HSE06 predicts that SnHgTl₂Se₄ [#121] has a unit cell volume of 469.3 Å³, a number of formula units Z of 2 and a volume per atom of 29.33 Å³.

r2SCAN gives BCTSe (BaCu₂SnSe₄) [#152] a cell volume V of 639.4 Å³ and a number of atoms in the cell of 24.

r2SCAN predicts that SrMg₂SbBi [#8] has a volume of the unit cell of 312.2 Å³ and a number of atoms in the cell of 10.

r2SCAN predicts that Zn₂AuSrSi [#107] has a unit-cell volume of 198.7 Å³ and a number of atoms in the cell of 10.

PBEsol gives NiCoFe₂ [#123] a unit cell volume (Z = 1) of 43.90 Å³.

r2SCAN gives HgCd₄Se₅ [#186] a cell volume V (20 atoms) of 581.9 Å³ and a volume per atom of 29.09 Å³.

PET-OMAD-S (machine-learned potential) predicts that MoZn₃N₄ [#6] has a unit cell volume (8 atoms) of 98.19 Å³.

PBEsol predicts that Ti₂TaC₃ [#71] has a unit cell volume (12 atoms) of 123.4 Å³.

r2SCAN gives Nb₅Si₄ [#62] a volume of the conventional unit cell of 568.4 Å³ and a number of atoms in the cell of 36.

r2SCAN gives BaIn11Ga [C2/m] a volume of the unit cell (26 atoms) of 716.0 Å³ and a volume per atom of 27.54 Å³.

PBEsol predicts that Ga4As3P [Amm2] has a cell volume V of 371.7 Å³ and a number of formula units Z of 2.

SevenNet-l3i5+D3(BJ) (machine-learned potential) gives Nb₄Na₃KO₁₂ [#229] a unit cell volume of 512.4 Å³ and a number of atoms in the cell of 40.

r2SCANh gives CaSr₂BN₃ [#123] a volume of the conventional unit cell of 116.0 Å³ and a number of atoms in the cell of 7.

MACE-MPA-0 (machine-learned potential) predicts that NbBiBa₂O₆ [#123] has a unit-cell volume of 163.8 Å³ and a number of formula units Z of 1.

PET-OMat-S (machine-learned potential) predicts that Mo₂YLaB₂N₂ [#99] has a unit-cell volume of 112.1 Å³ and a number of atoms in the cell of 8.

PBEsol gives Ga4P3As [P-43m] a unit cell volume of 165.8 Å³, a number of atoms in the cell of 8 and a volume per atom of 20.72 Å³.